DFT results

Compound; Space group; System; Method; Result
CuAlSeS; I2_12_12_1, No. 24; temperature: 300, bands: hse06, carriers: holes, doping: 19; strained cells' stresses (r2SCAN); longitudinal modulus, as AMSET was given it 126 GPa
NaAlSnO4; P-6; compare: mixture; LDA against the same mixture; energy in LDA above the mixture of its competing phases 24 meV per atom